Computed values

r²SCAN+U predicts that ZnCo3Fe8O16 [P-4m2] (remark: without scattering by spins) has an a-axis lattice thermal conductivity κ_lat at room temperature (r2SCAN+U, phonon BTE) of 20.35 W/m-K, a κ_lat,b (300 K, BTE, r²SCAN+U) of 20.35 W/m-K, a κph ∥ c (300 K, BTE, r2SCAN with Hubbard U) of 21.62 W/m-K, a largest eigenvalue of κ_lat (r2SCAN+U, phonon BTE, T = 300 K) of 21.62 W/m-K and an average κL at room temperature without isotope scattering (r2SCAN+U, phonon BTE) of 20.91 W/m-K.
r²SCAN+U gives Cr2TeO6 [P42/mnm] (remark: without scattering by spins) an a-axis lattice thermal conductivity κ_lat at room temperature (r2SCAN+U, phonon BTE) of 38.51 W/m-K, a κ_lat,b (300 K, BTE, r²SCAN+U) of 38.51 W/m-K, a κph ∥ c (300 K, BTE, r2SCAN with Hubbard U) of 51.20 W/m-K, a largest eigenvalue of κ_lat (r2SCAN+U, phonon BTE, T = 300 K) of 51.20 W/m-K and an average κL at room temperature without isotope scattering (r2SCAN+U, phonon BTE) of 44.41 W/m-K.
r²SCAN+U+rVV10 predicts that Cu₂CaO₄ [I4₁/a] has an a-axis lattice thermal conductivity κ_lat at room temperature (r2SCAN+U, phonon BTE) of 17.09 W/m-K, a κ_lat,b (300 K, BTE, r²SCAN+U) of 17.09 W/m-K, a κph ∥ c (300 K, BTE, r2SCAN with Hubbard U) of 22.28 W/m-K, a 4-phonon to total scattering rate ratio τ_4ph⁻¹/τ_tot⁻¹ for heat-carrying modes (phonon BTE, r2SCAN+U, 300 K) of 3.4 %, a thermal-conductivity-weighted median phonon mean free path Λ50 at room temperature (Boltzmann transport, r2SCAN with Hubbard U) of 65.6 nm and an average κL at room temperature without isotope scattering (r2SCAN+U, phonon BTE) of 19.08 W/m-K.
r²SCAN+U gives NpNa₄O₅ [I4/m] (remark: without scattering by spins) an a-axis lattice thermal conductivity κ_lat at room temperature (r2SCAN+U, phonon BTE) of 5.41 W/m-K, a κ_lat,b (300 K, BTE, r²SCAN+U) of 5.41 W/m-K, a κph ∥ c (300 K, BTE, r2SCAN with Hubbard U) of 8.09 W/m-K, a largest eigenvalue of κ_lat (r2SCAN+U, phonon BTE, T = 300 K) of 8.09 W/m-K and an average κL at room temperature without isotope scattering (r2SCAN+U, phonon BTE) of 6.31 W/m-K.